* cesium copper gold antimonide Cs3CuAu2Sb2 (C2/m): r2SCAN magnetic moment 0.00 μB/formula unit
* Co4Pt5Zn (P4/mmm): rMS-RPBEl (remark: another spin order may be lower) total spin moment per formula unit 9.31 μB
* lead tin ruthenium telluride Pb8Sn7RuTe16 (Cm): r²SCAN+rVV10 magnetic moment 0.00 μB/formula unit
* AgCuHgCl4 (I-4): HSE06 total magnetic moment per formula unit 0.00 μB
* RuN2 (Pnnm): r2SCAN magnetic moment 0.00 μB/formula unit
* LaAc3Fe4O12 (Pmc21): r²SCAN+U magnetic moment per formula unit 0.00 μB
* ruthenium germanide RuGe53 (F-43m): r2SCAN net moment 0.00 μB/formula unit
* mercury selenide HgSe3 (C2): r²SCAN+rVV10 total magnetic moment per formula unit 0.00 μB
* Sr2NbRuO6 (I4/m): r2SCAN magnetic moment per formula unit 1.0 μB
* praseodymium iridium boride Pr2IrB10 (Pbam): r2SCAN (remark: 4f moments left out) total magnetic moment 0.00 μB per formula unit
* nickel iridium germanide NiIr6Ge14 (Im-3m): r2SCAN total magnetic moment per formula unit 0.00 μB
* Mn3Ni3AsP2 (P-6): PBEsol (remark: not the ground state) total spin moment 7.19 μB per formula unit